* PbSnHf2O6 [P4/mmm, #123]: PET-OMAD-S (machine-learned potential) cell volume 138.0 Å³, number of atoms in the cell 10
* AgAuV2O6 [Cmcm, #63]: r2SCAN+U unit-cell volume 652.0 Å³, number of atoms in the cell 40, volume per atom 16.30 Å³
* silica (SiO2) [P6_322, #182]: PET-OMat-S (machine-learned potential) conventional cell volume 194.1 Å³, number of formula units Z 4
* ZnSc2SnN4 [I-4, #82]: MACE-MPA-0+D3(BJ) (machine-learned potential) volume of the unit cell 223.1 Å³, number of formula units Z 2
* NaDyTi2O6 [Pmn2_1, #31]: r2SCAN+U unit cell volume 219.4 Å³, number of atoms in the cell 20, volume per atom 10.97 Å³
* tetragonal perovskite potassium niobate: PET-OMAD-S (machine-learned potential) unit cell volume (Z = 1) 64.17 Å³, volume per atom 12.83 Å³
* LiHfIr2H6 [Fm-3m, #225]: r²SCAN conventional cell volume (40 atoms) 346.0 Å³, volume per atom 8.650 Å³
* B2 cobalt aluminide: PBEsol unit cell volume 22.49 Å³, number of formula units Z 1, volume per atom 11.24 Å³
* ScNb4Te8 [P6_3/mmc, #194]: r2SCAN+rVV10 cell volume (26 atoms) 689.5 Å³
* CrZrHfN3 [I4mm]: BLYP cell volume 140.6 Å³, number of atoms in the cell 12
* HgZnSTe [P3m1, #156]: Stillinger-Weber (force field) unit cell volume 104.0 Å³, number of formula units Z 1
* β-aluminum titanate [Cmcm, #63]: HSE06 cell volume 323.2 Å³, number of atoms in the cell 32
* Ag2MnO2F [P-3m1, #164]: PBE+U volume of the conventional unit cell 154.8 Å³, number of formula units Z 2
* In2Al5AsP6 [Cm]: PET-MAD-S 1.6 (machine-learned potential) volume of the conventional unit cell (Z = 2) 622.3 Å³, volume per atom 22.23 Å³
* BiGeNbO6 [P312, #149]: r2SCAN+rVV10 volume of the conventional unit cell 113.3 Å³, number of atoms in the cell 9
* BiSb3Se6 [R3m, #160]: LDA conventional cell volume (hexagonal axes, 30 atoms) 779.7 Å³, volume per atom 25.99 Å³